Computed values

trigonal Mo₂NbTi₆ (P3̄m1, #164); DFT (r2SCAN); CIELAB lightness L*: 80; color coordinate a*: 2; CIELAB b*: 4; C* value in CIELAB color space: 4
Ti3Mn2Ag (P4/mmm); DFT (r2SCAN); plasma energy ħω_p along a: 3.4 eV; ω_p (E ∥ c): 3.6 eV
hexagonal AgSb₃Ti₅ (P6₃/mcm, #193); DFT (r2SCAN); d(log moment)/d(log volume): 6.49; hydrostatic bulk modulus: 114 GPa
tetragonal Al₂CTe (I4̄2d, #122), at a temperature of 600 K; DFT (r2SCAN); lattice thermal conductivity (k_L): 9.4 W/(m·K); phonon thermal conductivity of the isotopically pure crystal: 9.7 W/(m·K); κ_L at 100 nm grain size: 5.3 W/(m·K); phonon thermal diffusivity: 4.6 mm²/s; constant-volume heat capacity: 2.07 MJ/(m³ K); specific-heat-weighted anharmonic phonon linewidth in percent of frequency: 1.2
hexagonal Au₃Sn₆Sr₂ (P6̄2m, #189); DFT (r2SCAN); Bader volume averaged over Sr sites: 21.0 Å^3; Bader volume averaged over Au sites: 29.9 Å^3; Bader volume averaged over Sn sites: 27.6 Å^3
rhombohedral AgIn₂Sr (R3m, #160); hybrid DFT (HSE06); lowest ω_opt(Γ) (< 0 if imaginary): 53.22 cm^-1
cubic BeSe₄Zn₃ (P4̄3m, #215), Se self-interstitial (Seᵢ); hybrid DFT (HSE06); transition level ε(+1/+2) measured from the VBM: 0.28 eV; transition level ε(+1/+2) measured down from the CBM: 2.71 eV; transition level ε(0/+1) measured from the VBM: 0.43 eV; transition level ε(0/+1) measured down from the CBM: 2.56 eV; transition level ε(-2/0) measured from the VBM: 2.50 eV; transition level ε(-2/0) measured down from the CBM: 0.49 eV
BaTi₀.₇₅Ge₀.₂₅O₃/BiGaO₃ heterojunction, strained to BaTi₀.₇₅Ge₀.₂₅O₃ (001); a dielectric-dependent hybrid + SOC (remark: this method failed a lab check: barrier for electrons); conduction band lineup (BiGaO₃ measured from BaTi₀.₇₅Ge₀.₂₅O₃): 0.703 eV
tetragonal CuPdPt (I4mm, #107); DFT (r2SCAN) (remark: metallic, and in good metals electrons carry most of the heat); B/G: 3.45; longitudinal wave velocity: 4.42 km/s; speed of sound (transverse waves): 2.02 km/s; Debye velocity: 2.28 km/s; θ_D: 282 K; minimum lattice contribution to the thermal conductivity: 0.81 W/(m·K)
Sc2CoAl4Ge2 (I4/mmm); DFT (r2SCAN); magnitude of e²qQ/h at the Co site: 32.7 MHz; highest nuclear quadrupole resonance frequency of cobalt: 7.01 MHz; principal EFG component V_zz at the Al site: 3.84 ×10²¹ V/m²; Al-site field-gradient asymmetry parameter: 0.97; magnitude of e²qQ/h at the Al site: 13.6 MHz; highest nuclear quadrupole resonance frequency of aluminum: 3.62 MHz
sapphire (Al₂O₃), Zr–Zn defect pair (ZrAl–ZnAl); hybrid DFT (HSE06) (remark: Zn_Al–Zr_Al(-3) has rearranged away from the named sites; some electrons of Zn_Al–Zr_Al(-3) may be the host's own); pairing energy for Zn_Al⁻¹ + Zr_Al⁻¹ + e⁻ -> (Zn_Al-Zr_Al)⁻³ (positive means attraction): -0.06 eV
InGa2As3 (C2), (100) surface, 12.3 Å film; SG4; calculated direct band gap: 0.752 eV